Calculated properties

orthorhombic BaTiO$_{3}$(100)/tetragonal GeO$_{2}$(100) junction by r2SCAN+rVV10 with HSE06 band edges -> valence band offset of BaTiO$_{3}$ with respect to GeO$_{2}$ 0.81 eV, conduction band offset of BaTiO$_{3}$ with respect to GeO$_{2}$ 0.58 eV
CuPN$_{2}$(110)/Ar(111) junction by r2SCAN+rVV10 with HSE06 band edges -> valence band offset of CuPN$_{2}$ with respect to Ar 4.90 eV, conduction band offset of CuPN$_{2}$ with respect to Ar -2.23 eV